Simulation summary

[first-order quasi-harmonic phonons in HSE06 (with r2SCAN's k-mesh correction)] sodium cuprate(III) (NaCuO2) (C2/m): fraction of the positive expansion contribution compensated by NTE modes (mode Grüneisen parameter γ_i < 0) at 300 K, calculated with HSE06 = 0.00 %, linear thermal expansion coefficient along the a axis at 300 K (HSE06) = 35.8 ppm/K, thermal expansion coefficient along the b axis at 300 K (HSE06) = 2.5 ppm/K, HSE06 α_c at 300 K = 33.5 ppm/K, HSE06 minimum directional coefficient of thermal expansion α_min at 300 K = 2.5 ppm/K, highest linear CTE in any direction at 300 K from HSE06 = 40.8 ppm/K